With GGA-PBEsol, we obtain for GeZn2O3 [P63mc] a volume of the conventional unit cell of 157.1 Å³ and a number of formula units Z of 2.